Simulation summary

1. monoclinic Sn₄GeSe₆ (space group #12): hybrid DFT (HSE06) mean atomic volume 26.6 A^3/atom
2. orthorhombic La₃Cu₂Sn₇ (space group #65): DFT (r2SCAN) imaginary part of the dielectric constant due to interband transitions at 3 eV 17, imaginary part of the dielectric constant due to interband transitions at 5 eV 6.9
3. cubic C(111) on top of rock-salt MgO(100): r2SCAN+rVV10 shortest nearest-neighbour distance across the interface 1.48 Å
4. monoclinic Ba₂Cu(BO₃)₂ (space group #12): DFT (r2SCAN) single-crystal elastic constant C46 -5.8 GPa
5. tetragonal Sr₃YMg₄ (space group #123): DFT (r2SCAN) reflectance (λ = 450 nm) 54 %, reflectance (λ = 550 nm) 52 %, reflectance (λ = 633 nm) 51 %, reflectance (λ = 650 nm) 52 %
6. tetragonal Mg₃₀ZnVO₃₂ (space group #123): r2SCAN+U shifted to the HSE06 gap direct absorption onset at α = 1 μm⁻¹ 6.21 eV, theoretical E_onset − Eg 3.07 eV, direct absorption onset at α = 10 μm⁻¹ 6.69 eV, α at 589 nm (direct transitions only) 0.00 per μm, ideal solar cell efficiency for a 0.5 μm thick absorber with direct absorption only 0.0 %
7. tetragonal VCrPd₆ (space group #123): DFT (r2SCAN) resistivity–mean free path product along the worst axis 16.6 ×10⁻¹⁶ Ω m²
8. trigonal Ba₃Bi₂ThO₉ (space group #164): DFT (r2SCAN) mean atomic volume 17.5 A^3/atom